DFT results

With r2SCAN meta-GGA, we obtain for NaMnO4 in P21/c a bandgap pressure coefficient αP of -50.8 meV/GPa, a calculated band gap volume deformation potential of 1.11 eV, a calculated direct band gap deformation potential ∂Eg,dir/∂ln V of 1.11 eV and a hydrostatic bulk modulus of 21.8 GPa. With r2SCAN meta-GGA, we obtain for K4Zr5O12 in P-3m1 a bandgap pressure coefficient αP of -10.7 meV/GPa, a calculated band gap volume deformation potential of 1.48 eV, a calculated direct band gap deformation potential ∂Eg,dir/∂ln V of 1.48 eV and a hydrostatic bulk modulus of 139 GPa. With r2SCAN meta-GGA, we obtain for Hg2Zn2OF6 in Fd-3m, #227 a bandgap pressure coefficient αP of 17.2 meV/GPa, a calculated band gap volume deformation potential of -1.97 eV, a calculated direct band gap deformation potential ∂Eg,dir/∂ln V of -1.97 eV and a hydrostatic bulk modulus of 114 GPa. With r2SCAN meta-GGA, we obtain for Hf3Ni4Bi4 in I-42m, #121 a bandgap pressure coefficient αP of 15.2 meV/GPa, a calculated band gap volume deformation potential of -1.64 eV, a calculated direct band gap deformation potential ∂Eg,dir/∂ln V of -1.68 eV and a hydrostatic bulk modulus of 108 GPa. With r2SCAN+rVV10, we obtain for Sr6N2Te3 in R-3c, #167 a bandgap pressure coefficient αP of 69.3 meV/GPa, a calculated band gap volume deformation potential of -3.00 eV, a calculated direct band gap deformation potential ∂Eg,dir/∂ln V of -3.00 eV and a hydrostatic bulk modulus of 43.4 GPa. Calculations on ordered CuTe0.5S1.5 in Cc, #9 with r2SCAN meta-GGA yield a bandgap pressure coefficient αP of 2.4 meV/GPa, a calculated band gap volume deformation potential of -0.13 eV and a hydrostatic bulk modulus of 54.0 GPa. Calculations on LaBiO2Te in I4mm, #107 with r2SCAN meta-GGA yield a bandgap pressure coefficient αP of 75.0 meV/GPa, a calculated band gap volume deformation potential of -5.30 eV, a calculated direct band gap deformation potential ∂Eg,dir/∂ln V of -5.43 eV and a hydrostatic bulk modulus of 70.6 GPa. With r2SCAN meta-GGA, we obtain for Y6CrSi2S14 in P1, #1 a bandgap pressure coefficient αP of -26.9 meV/GPa, a calculated band gap volume deformation potential of 1.91 eV, a calculated direct band gap deformation potential ∂Eg,dir/∂ln V of 1.52 eV, a logarithmic volume derivative of the magnetic moment of 0.08 and a hydrostatic bulk modulus of 70.9 GPa. Calculations on BaPdF6 in R-3m with r2SCAN meta-GGA yield a bandgap pressure coefficient αP of -0.1 meV/GPa, a calculated band gap volume deformation potential of 0.01 eV, a calculated direct band gap deformation potential ∂Eg,dir/∂ln V of -0.38 eV and a hydrostatic bulk modulus of 56.7 GPa. With r2SCAN+U, we obtain for NiSnTeO6 in P-31c, #163 a bandgap pressure coefficient αP of 36.3 meV/GPa, a calculated band gap volume deformation potential of -7.10 eV, a calculated direct band gap deformation potential ∂Eg,dir/∂ln V of -7.10 eV, a logarithmic volume derivative of the magnetic moment of -0.03 and a hydrostatic bulk modulus of 196 GPa. Calculations on LaBS3 in P2_1/m, #11 with r2SCAN meta-GGA yield a bandgap pressure coefficient αP of -76.2 meV/GPa, a calculated band gap volume deformation potential of 3.20 eV, a calculated direct band gap deformation potential ∂Eg,dir/∂ln V of 3.19 eV and a hydrostatic bulk modulus of 42.0 GPa. Calculations on BaCuScSe3 in Cmcm, #63 with r2SCAN meta-GGA yield a bandgap pressure coefficient αP of -17.7 meV/GPa, a calculated band gap volume deformation potential of 0.97 eV, a calculated direct band gap deformation potential ∂Eg,dir/∂ln V of 0.04 eV and a hydrostatic bulk modulus of 54.8 GPa. With r2SCAN meta-GGA, we obtain for Ta2Co2InSb in I-42d, #122 a bandgap pressure coefficient αP of 3.8 meV/GPa, a calculated band gap volume deformation potential of -0.67 eV, a calculated direct band gap deformation potential ∂Eg,dir/∂ln V of -0.67 eV and a hydrostatic bulk modulus of 177 GPa. Calculations on Ca3NiTiO6 in R-3c, #167 with r2SCAN+U yield a bandgap pressure coefficient αP of 1.0 meV/GPa, a calculated band gap volume deformation potential of -0.12 eV, a calculated direct band gap deformation potential ∂Eg,dir/∂ln V of -0.54 eV, a logarithmic volume derivative of the magnetic moment of 0.00 and a hydrostatic bulk modulus of 121 GPa. With r2SCAN meta-GGA, we obtain for Eu(SeO3)Cl in Pnma a bandgap pressure coefficient αP of 16.4 meV/GPa, a calculated band gap volume deformation potential of -0.51 eV, a calculated direct band gap deformation potential ∂Eg,dir/∂ln V of -0.52 eV, a logarithmic volume derivative of the magnetic moment of 0.04 and a hydrostatic bulk modulus of 31.3 GPa. Calculations on BaSb2Se4 in P2_1/c, #14 with r2SCAN+rVV10 yield a bandgap pressure coefficient αP of -71.1 meV/GPa, a calculated band gap volume deformation potential of 2.17 eV, a calculated direct band gap deformation potential ∂Eg,dir/∂ln V of 1.57 eV and a hydrostatic bulk modulus of 30.6 GPa.